BS₂ in P2₁/c, #14 | r²SCAN+rVV10 | unit cell volume 487.0 Å³ | number of formula units Z 8 | volume per atom 20.29 Å³
zinc blende ZnO | PBEsol+D3(BJ) | unit cell volume 92.62 Å³ | number of atoms in the cell 8
Ag2HfGeO5 in C2/m | DFT-r2SCAN | unit cell volume 507.6 Å³ | number of atoms in the cell 36 | volume per atom 14.10 Å³
FeCoPtNi in P2/m, #10 | DFT-PBEsol | unit cell volume 47.95 Å³ | number of formula units Z 1 | volume per atom 11.99 Å³